DFT results

K4H2S [I41/amd, tetragonal] | r²SCAN+rVV10 | E_hull 39 meV/atom | E_coh per atom 2.32 eV per atom | density ρ 1.65 g/cc
C2H11N9O8 [Cc] | r²SCAN+rVV10 | E_hull 390 meV/atom | E_coh per atom 3.97 eV per atom | density ρ 1.85 g/cc
C17H13CuN3O6 [C2, monoclinic] | r²SCAN+rVV10 | E_hull 274 meV/atom | E_coh per atom 5.18 eV per atom | density ρ 1.85 g/cc
radium gadolinium silver sulfide (Ra2GdAg5S6) [C2/m, monoclinic] | r2SCAN | E_hull 0.0 meV/atom | E_coh per atom 3.99 eV per atom | density ρ 6.60 g/cc | formation energy with SOC -1.197 eV per atom
KLuS2 [P63/mmc] | r²SCAN+rVV10 | E_hull 0.0 meV/atom | E_coh per atom 5.07 eV per atom | density ρ 4.75 g/cc
lanthanum americium oxide (La3AmO7) [Cmcm, orthorhombic] | r2SCAN | E_hull 0.0 meV/atom | E_coh per atom 6.53 eV per atom | density ρ 7.26 g/cc | formation energy with SOC -3.494 eV per atom
C12H36Cl2P4W [I-42m, tetragonal] | r²SCAN+rVV10 | E_hull 48 meV/atom | E_coh per atom 3.92 eV per atom | density ρ 1.77 g/cc | formation energy with SOC -0.251 eV per atom
IrTe6Cl3 [R-3c, rhombohedral] | r²SCAN+rVV10 | E_hull 0.0 meV/atom | E_coh per atom 3.11 eV per atom | density ρ 6.06 g/cc | formation energy with SOC -0.442 eV per atom
cobalt uranium oxide (CoUO4) [Imma, orthorhombic] | r²SCAN+U | E_hull 10 meV/atom | density ρ 8.10 g/cc
EuNbO4 (europium orthoniobate) [C2/c, monoclinic] | r2SCAN | E_hull 0.0 meV/atom | E_coh per atom 6.49 eV per atom | density ρ 6.69 g/cc
BaB2S4 [Cc, monoclinic] | r2SCAN | E_hull 0.0 meV/atom | E_coh per atom 4.90 eV per atom | density ρ 3.15 g/cc
thallium copper protactinium sulfide (TlCuPaS3) [Cmcm, orthorhombic] | r2SCAN | E_hull 0.0 meV/atom | E_coh per atom 4.76 eV per atom | density ρ 6.71 g/cc | formation energy with SOC -1.190 eV per atom
CaPbO3 (calcium metaplumbate) [Pnma, orthorhombic] | r2SCAN | E_hull 17 meV/atom | E_coh per atom 4.63 eV per atom | density ρ 7.17 g/cc | formation energy with SOC -1.897 eV per atom
calcium bismuth tin oxide (CaBi2SnO6) [R3, rhombohedral] | r2SCAN | E_hull 39 meV/atom | E_coh per atom 4.55 eV per atom | density ρ 7.53 g/cc | formation energy with SOC -1.758 eV per atom
C14H12CdO8S [P2/c, monoclinic] | r²SCAN+rVV10 | E_hull 198 meV/atom | E_coh per atom 5.03 eV per atom | density ρ 2.08 g/cc
CeAg2UO2Te2 [P4mm, tetragonal] | r2SCAN | E_hull 79 meV/atom | E_coh per atom 5.05 eV per atom | density ρ 8.45 g/cc | formation energy with SOC -1.862 eV per atom
potassium lithium lutetium antimonide (K2LiLuSb2) [Ibam, orthorhombic] | r²SCAN+rVV10 | E_hull 11 meV/atom | E_coh per atom 3.12 eV per atom | density ρ 4.18 g/cc | formation energy with SOC -0.847 eV per atom
CaFe2O4-type strontium yttrium oxide | r2SCAN | E_hull 0.0 meV/atom | E_coh per atom 6.68 eV per atom | density ρ 5.35 g/cc [measured: density 5.28 g/cm³ (ceramic, 298 K, bulk density of sintered sample, 98.8% dense)]
lanthanum silver tin selenide (LaAgSnSe3) [P21/m, monoclinic] | r²SCAN+rVV10 | E_hull 82 meV/atom | E_coh per atom 4.28 eV per atom | density ρ 6.23 g/cc | formation energy with SOC -1.114 eV per atom
triclinic rubidium dichromate | r2SCAN | E_hull 0.0 meV/atom | E_coh per atom 4.61 eV per atom | density ρ 3.26 g/cc [measured: Rb2Cr2O7 (triclinic, P-1): density 3.125 g/cm³]
rubidium protactinium tin sulfide (RbPaSnS4) [Imma, orthorhombic] | r²SCAN+rVV10 | E_hull 99 meV/atom | E_coh per atom 4.69 eV per atom | density ρ 4.51 g/cc | formation energy with SOC -1.343 eV per atom
lithium copper tantalum selenide (Li2CuTaSe4) [P-42m, tetragonal] | r²SCAN+rVV10 | E_hull 38 meV/atom | E_coh per atom 4.25 eV per atom | density ρ 4.48 g/cc | formation energy with SOC -0.937 eV per atom
Hf2Sb2S7 [Imm2, orthorhombic] | r²SCAN+rVV10 | E_hull 116 meV/atom | E_coh per atom 4.70 eV per atom | density ρ 4.90 g/cc | formation energy with SOC -1.008 eV per atom
lithium calcium phosphide (Li4CaP2) [R-3m, rhombohedral] | r2SCAN | E_hull 4 meV/atom | E_coh per atom 3.13 eV per atom | density ρ 1.86 g/cc
C14H16B2F4N4 [P21/c, monoclinic] | r²SCAN+rVV10 | E_hull 170 meV/atom | E_coh per atom 5.03 eV per atom | density ρ 1.58 g/cc
SrNiF6 [R-3] | r²SCAN+U | E_hull 35 meV/atom | density ρ 4.03 g/cc
TlS3Cl [P-1, triclinic] | r²SCAN+rVV10 | E_hull 59 meV/atom | E_coh per atom 3.01 eV per atom | density ρ 4.26 g/cc | formation energy with SOC -0.395 eV per atom
C13H10N2O2 [P-1] | r²SCAN+rVV10 | E_hull 234 meV/atom | E_coh per atom 5.26 eV per atom | density ρ 1.44 g/cc
MnCrSb2O8 [Cmmm, orthorhombic] | r²SCAN+U | E_hull 18 meV/atom | density ρ 6.00 g/cc | formation energy with SOC -1.888 eV per atom
potassium lanthanum plutonium oxide (K4LaPu3O12) [C2/m, monoclinic] | r²SCAN+U | E_hull 44 meV/atom | density ρ 6.29 g/cc
bismuth copper selenide (BiCuSe2) [Pnma, orthorhombic] | r²SCAN+rVV10 | E_hull 26 meV/atom | E_coh per atom 3.33 eV per atom | density ρ 7.28 g/cc | formation energy with SOC -0.260 eV per atom [measured: BiCuSe2 (phase not stated): formation enthalpy -105.9 kJ/mol, or -0.2744 eV/atom (298 K, EMF)]
intermetallic CsNa2Bi [Pmmn, orthorhombic] | r²SCAN+rVV10 | E_hull 3 meV/atom | E_coh per atom 1.91 eV per atom | density ρ 4.04 g/cc | formation energy with SOC -0.502 eV per atom